Computed values

| crystal | functional | remark | result |
|---|---|---|---|
| AgAlS2(101) on AgGaS2(101) | r2SCAN+rVV10 | - | work of separation 1.34 J/m^2; shortest interatomic distance across the interface 2.25 Å; interface dipole potential step 0.46 eV |
| RbDyO2(10-14) on CuGaS2(110) | r2SCAN+rVV10 | - | work of separation 0.755 J/m^2; shortest interatomic distance across the interface 1.82 Å; interface dipole barrier -2.23 eV |
| VNi3(101) on CaGeN2(110) | r2SCAN+rVV10 | this method failed a lab check: work of separation | work of separation 3.58 J/m^2 |
| Nb(110) on RbMnF3(110) | r2SCAN+rVV10 | this method failed a lab check: work of separation | work of separation 1.03 J/m^2 |
| HfO2(001) (Pbca) on Sr2Si(100) | r2SCAN+rVV10 | - | work of separation 1.07 J/m^2; shortest interatomic distance across the interface 2.37 Å; interface dipole barrier 1.65 eV |
| Cs2TeBr6(100) on BaSrTi2O6(110) [perovskite (100)] | r2SCAN+rVV10 | - | work of separation 0.21 J/m^2; shortest interatomic distance across the interface 3.23 Å; interface dipole barrier 0.48 eV |
| HfGeO4(001) on Y2Ti2O7(100) | r2SCAN+rVV10 | - | work of separation 1.91 J/m^2; shortest interatomic distance across the interface 2.04 Å; interface dipole barrier 0.24 eV |
| Pt3Te4(0001) on TiAlN2(001) [rock salt (100)] | r2SCAN+rVV10 | - | work of separation 1.46 J/m^2; shortest interatomic distance across the interface 2.91 Å; work function of the film minus that of the substrate 3.14 eV |
| R-3m SrCN2(01-12) on Fm-3m NaI(110) | r2SCAN+rVV10 | - | work of separation 0.449 J/m^2; shortest interatomic distance across the interface 2.47 Å; interface dipole barrier -0.772 eV |
| Th3N4(01-15) on Bi2S3(100) | r2SCAN+rVV10 | - | work of separation 0.95 J/m^2; shortest interatomic distance across the interface 2.16 Å; interface dipole barrier -0.88 eV |
| Ga2Te5(121) on cubic CuI(100) | r2SCAN+rVV10 | - | work of separation 0.312 J/m^2; shortest interatomic distance across the interface 2.44 Å; interface dipole barrier -0.768 eV |
| cubic SrZrO3(100) on Sr2TiO4(001) | r2SCAN+rVV10 | - | work of separation 1.33 J/m^2; shortest interatomic distance across the interface 2.19 Å; interface dipole barrier 1.66 eV |